Formula, Symmetry, System, Method, Result
barium iridium oxide (Ba₂IrO₄), "I4/mmm, No. 139", "neutral V_O, 4c position, (x, y, z) = (0, 0.5, 0), oxygen-rich environment", DFT (r2SCAN), unrelaxed formation energy E_f 3.67 eV; net moment change 2.2 μ_B
C9H17NO6, P21, "neutral N vacancy, N-rich", r2SCAN+rVV10, unrelaxed formation energy E_f 8.72 eV; net moment change 1 μ_B
zirconium vanadium carbide (Zr₃V₃C), "Fd-3m, No. 227", "neutral v_C, C-rich", DFT (r2SCAN), unrelaxed formation energy E_f 2.07 eV; net moment change 0.8 μ_B
C₂H₅KN₃O₄PS, "P-1, No. 2", "neutral V_K, K-rich", r2SCAN+rVV10, unrelaxed formation energy E_f 5.55 eV; net moment change 1 μ_B
indium(I) tetrafluoroborate, "Pnma, No. 62", "neutral V_F, 4c position, (x, y, z) = (0.19, 0.25, 0.56), fluorine-rich environment", DFT (r2SCAN), unrelaxed formation energy E_f 6.45 eV; net moment change 1 μ_B
A15 Mo₃Al, -, "neutral V_Al, Al-rich", DFT (r2SCAN), unrelaxed formation energy E_f 4.05 eV; net moment change 0.0 μ_B
LaNiIn4, Cmcm, "neutral Ni vacancy, Ni-rich", DFT (r2SCAN), unrelaxed formation energy E_f 0.87 eV; net moment change 0.0 μ_B
barium lutetium oxide (BaLu₂O₄), "Pnma, No. 62", "neutral V_O, 4c position, (x, y, z) = (0.29, 0.25, 0.85), oxygen-rich environment", DFT (r2SCAN), unrelaxed formation energy E_f 7.09 eV; net moment change 0.0 μ_B
Li₆PS₅I, "Cc, No. 9", "neutral V_I, I-rich", DFT (r2SCAN), unrelaxed formation energy E_f 3.53 eV
Co5B16, Pmma, "neutral B vacancy, site 2e at 0.25 0 0.21, B-rich", DFT (r2SCAN), unrelaxed formation energy E_f 1.07 eV; net moment change 0.0 μ_B
Cu₃Al intermetallic, "Pmmn, No. 59", "neutral V_Al, Al-rich", DFT (r2SCAN), unrelaxed formation energy E_f 2.14 eV; net moment change 0.0 μ_B
neodymium iridium silicide (NdIr₂Si₂), "I4/mmm, No. 139", "neutral V_Nd, Nd-rich", DFT (r2SCAN), unrelaxed formation energy E_f 4.43 eV; change in total magnetic moment excluding 4f moments 0.0 μ_B
Ni(NO3)3, Ima2, "neutral N vacancy, site 4b at 0.25 0.0 0.0, N-rich", r2SCAN+U, unrelaxed formation energy E_f 7.72 eV; net moment change 1 μ_B
Zn₂TeSe, "I-42d, No. 122", "neutral V_Se, Se-rich", r2SCAN+rVV10, unrelaxed formation energy E_f 4.60 eV; net moment change 0.0 μ_B
zinc-blende BeS, F-43m, "neutral Be vacancy, Be-rich", DFT (r2SCAN), unrelaxed formation energy E_f 5.33 eV; net moment change 2 μ_B
L21 ScPt₂In, -, "neutral V_In, In-rich", DFT (r2SCAN), unrelaxed formation energy E_f 2.42 eV
HgZn3Se4, Pmn21, "neutral Hg vacancy, Hg-rich", r2SCAN+rVV10, unrelaxed formation energy E_f 2.87 eV; net moment change 0.0 μ_B
Ti3O, P-31c, "neutral Ti vacancy, Ti-rich", DFT (r2SCAN), unrelaxed formation energy E_f 3.29 eV; net moment change 0.0 μ_B
calcium metaniobate, "Pbcn, No. 60", "neutral V_O, lattice site 8d, (x, y, z) = (0.09, 0.1, 0.6), μ_O at the O-rich limit", DFT (r2SCAN), unrelaxed formation energy E_f 6.73 eV; net moment change 0.0 μ_B
melilite-type Sr₂CuSi₂O₇, -, "neutral V_Si, Si-rich", DFT (r2SCAN), unrelaxed formation energy E_f 14.68 eV; net moment change 2 μ_B
calcium gallium oxide (Ca₂Ga₂O₅), "Ima2, No. 46", "neutral V_Ga, Ga-rich growth, Wyckoff site 4b at x = 0.25, y = 0.57, z = 0.04", DFT (r2SCAN), unrelaxed formation energy E_f 9.97 eV; net moment change 1 μ_B
ferric selenite, "P6₃/m, No. 176", "neutral V_Se, Se-rich", r2SCAN+U, unrelaxed formation energy E_f 8.36 eV; net moment change 2 μ_B
LiNbO3-type magnesium metastannate, -, "neutral V_O, O-rich", DFT (r2SCAN), unrelaxed formation energy E_f 5.21 eV; net moment change 0.0 μ_B
LaFe4P12, Im-3, "neutral P vacancy, P-rich", DFT (r2SCAN), unrelaxed formation energy E_f 3.24 eV; net moment change 0.0 μ_B
shandite-type Ni3Sn2S2, R-3m, "neutral Sn vacancy, site 3a at 0 0 0, Sn-rich", DFT (r2SCAN), unrelaxed formation energy E_f 1.46 eV; net moment change 0.0 μ_B
Y₅Ge₂O₁₂, "C2/m, No. 12", "neutral V_Ge, Ge-rich", DFT (r2SCAN), unrelaxed formation energy E_f 11.53 eV; net moment change -2.5 μ_B
Y₄MnOSe₆, "P6₃mc, No. 186", "neutral V_Mn, Mn-rich", DFT (r2SCAN), unrelaxed formation energy E_f 2.79 eV; net moment change 3 μ_B
Ca₂AuZn₇ intermetallic, "P-4m2, No. 115", "neutral V_Zn, Zn-rich growth, Wyckoff site 1b at x = 0.5, y = 0.5, z = 0", DFT (r2SCAN), unrelaxed formation energy E_f 0.88 eV
CaCuP₂O₇, "P2₁/c, No. 14", "neutral V_O, Wyckoff 4e, x = 0.5, y = 0.65, z = 0.15, oxygen-rich growth conditions", DFT (r2SCAN), unrelaxed formation energy E_f 4.79 eV; net moment change 0.0 μ_B
zirconium oxide (Zr₃O), "R-3c, No. 167", "neutral V_O, O-rich", DFT (r2SCAN), unrelaxed formation energy E_f 6.17 eV; net moment change 0.0 μ_B
magnesium rhodium aluminum boride (Mg₂Rh₅AlB₂), "P4/mbm, No. 127", "neutral V_Al, Al-rich", DFT (r2SCAN), unrelaxed formation energy E_f 3.86 eV; net moment change 0.0 μ_B
D0a NbPt₃, -, "neutral V_Pt, Pt-rich growth, Wyckoff site 2b at x = 0.25, y = 0.75, z = 0.16", DFT (r2SCAN), unrelaxed formation energy E_f 1.63 eV; net moment change 0.0 μ_B